First-principles data

Compound & Symmetry & Theory & Direct absorption onset at α = 1 μm⁻¹ [eV] & Theoretical onset–gap separation (E_onset − E_gap) [eV] & Direct absorption onset at α = 10 μm⁻¹ [eV] & Coefficient of direct absorption for 589 nm light [per μm] & Ideal solar cell efficiency for a 0.5 μm thick absorber with direct absorption only [%] \\
\hline
CsK2Yb(PO4)2 & P-3m1 & r2SCAN shifted to the HSE06 gap & 4.40 & 0.00 & 4.47 & 0.00 & 0.0 \\
CrOBr & Pmmn & r2SCAN+U+rVV10 shifted to the HSE06 gap & 3.03 & 0.26 & 3.70 & 0.00 & 3.7 \\